Computed values

Crystal, Space group, Theory, Remark, Result
LiNbO3-type ZnPbO3, -, TM, doubtful: the cell isn't fully relaxed, unit-cell volume (hexagonal axes) 370.7 Å³; number of atoms in the cell 30
RbSbBrF3, P-1, r2SCAN meta-GGA, -, conventional cell volume 270.4 Å³; number of formula units Z 2